Computed values

triclinic CsHg2MnCl8 (space group P-1, #2) was studied in r2SCAN+U+rVV10, where its principal EFG component Vzz at the Cs site equals -9.47 ×10²¹ V/m², its quadrupole asymmetry parameter for cesium equals 0.52, its magnitude of CQ(Cs) equals 0.785 MHz and its highest-frequency Cs NQR line equals 0.164 MHz.

Within SG4, the Pb_Ge defect in trigonal TaGe2 (space group P3_212, #153) (site fraction 1/18) (remark: doubtful: the average over energy may be far from the value at the Fermi level itself, and can even change the other way) is found to have a density of states within about 0.4 eV of the Fermi energy of 0.325 states/eV per atom.

a δ-U2Ti(20-21) slab was studied in DFT-r2SCAN, where its E_vac − EF equals 3.37 eV.

tetragonal CsRb3Se2 (space group P-4m2, #115) was studied in DFT-PBEsol, where its softest optical mode frequency at q = 0 (negative if unstable) equals 44.41 cm⁻¹, its average electronic part of the relative permittivity equals 3.481 and its directionally averaged long-wavelength refractive index equals 1.866.

Within DFT-r2SCAN, ThCr2Si2-type SrCo2Si2 is found to have a heat of formation of -0.46 eV/atom.

Within r2SCAN+U shifted to the HSE06 gap, SrTb2Fe2O7 (space group P42/mnm) is found to have an ordinary refractive index at 589 nm of 2.17 and an index of refraction for c-polarized light (589 nm) of 2.16.

orthorhombic Zn2NCl (space group Pna2_1, #33) was studied in derived from HSE06 and from an estimate of the branch point (r2SCAN), where its shifted charge neutrality level (CNL) above the VBM equals 2.551 eV.

Within DFT-r2SCAN, monoclinic Fe2Ni8Al (space group C2/m, #12) is found to have an elastic constant C44 of 133 GPa, an elastic constant C55 of 58.4 GPa, an elastic constant C66 of 134 GPa, an elastic constant C15 of -20.4 GPa, an elastic constant C25 of 7.3 GPa and an elastic constant C35 of 27.1 GPa.